Simulation summary

At the r²SCAN Berry phase and orbital centroids level, the substitutional carbon complex at sites B(-1,-2), B(-2,-1), N(-1,-2) and N(-1,-3) in hexagonal boron nitride under an applied strain of (+1%, +1%) shows a Stark dipole of 18.0 D.